First-principles data

formula, space group, theory, remark, spin moment of Cr [μB]
C15 Cr₂Zr, -, MS2, -, 0.00
SmCrO3, Pnma, DFT (LDA), 4f moments left out, 2.08